Calculated properties

[r2SCAN+rVV10 with HSE06 band edges] P63/mmc InSe(0001) on P212121 BaSiO3(001): valence offset (film less substrate) = 1.09 eV, conduction offset (film less substrate) = -4.25 eV
[r2SCAN+rVV10 with HSE06 band edges] P63mc BeO(0001)B on P63/mmc MoS2(0001), fit 2: valence offset (film less substrate) = -1.90 eV, conduction offset (film less substrate) = 6.24 eV
[r2SCAN+rVV10 with HSE06 band edges] tetragonal LaOF (001) covered by rock-salt MgO (100): valence offset (film less substrate) = 0.898 eV, conduction offset (film less substrate) = 1.20 eV
[r2SCAN+rVV10 with HSE06 band edges] trirutile MgTa2O6 (100) covered by tetragonal Na2HgO2 (001): valence offset (film less substrate) = 3.48 eV, conduction offset (film less substrate) = 1.83 eV
[r2SCAN+rVV10 with HSE06 band edges] tetragonal BaTiO3 (100) covered by cubic PbSe (100): valence offset (film less substrate) = 2.73 eV, conduction offset (film less substrate) = -0.242 eV
[r2SCAN+rVV10 with HSE06 band edges] Fm-3m ZrO2(111) on P-3m1 MgI2(0001): valence offset (film less substrate) = -1.16 eV, conduction offset (film less substrate) = -0.300 eV
[r2SCAN+rVV10 with HSE06 band edges] tetragonal AgAlSe2 (103) covered by hexagonal GaS (0001): valence offset (film less substrate) = 0.20 eV, conduction offset (film less substrate) = 0.17 eV
[r2SCAN+rVV10 with HSE06 band edges] zircon-type NbBO4 (110) covered by orthorhombic SiSe2 (110): valence offset (film less substrate) = 2.99 eV, conduction offset (film less substrate) = 1.34 eV
[r2SCAN+rVV10 with HSE06 band edges] tetragonal CuInSe2 (110) covered by orthorhombic LaYO3 (100): valence offset (film less substrate) = -1.98 eV, conduction offset (film less substrate) = 3.63 eV
[r2SCAN+rVV10 with HSE06 band edges] Fm-3m SrF2(111) on P21 HfZrO4(001) [ferroelectric hafnia (100)]: valence offset (film less substrate) = -2.63 eV, conduction offset (film less substrate) = 0.723 eV
[r2SCAN+rVV10 with HSE06 band edges] R-3m SnSb2Te4(0001) on F-43m ZnTe(111)B: valence offset (film less substrate) = 1.15 eV, conduction offset (film less substrate) = -0.67 eV
[r2SCAN+rVV10 with HSE06 band edges] trigonal CaMg2Sb2 (0001) covered by triclinic Bi4O7 (010): valence offset (film less substrate) = -1.55 eV, conduction offset (film less substrate) = -0.64 eV
[HSE06] chalcopyrite AgGaTe2 (103) covered by chalcopyrite CuInTe2 (103), fit 2 (remark: not checked against measurements): valence offset (film less substrate) = 0.21 eV, conduction offset (film less substrate) = -0.02 eV
[r2SCAN+rVV10 with HSE06 band edges] tetragonal CuGaS2 (101) covered by rock-salt KF (100): valence offset (film less substrate) = -3.10 eV, conduction offset (film less substrate) = 3.12 eV
[r2SCAN+rVV10 with HSE06 band edges] P42/mnm SnO2(101) on C2/m Ga2O3(100): valence offset (film less substrate) = 0.22 eV, conduction offset (film less substrate) = -1.09 eV
[HSE06] cubic CuI (100) covered by cubic CdS (100), fit 2 (remark: not checked against measurements): valence offset (film less substrate) = -1.83 eV, conduction offset (film less substrate) = -2.27 eV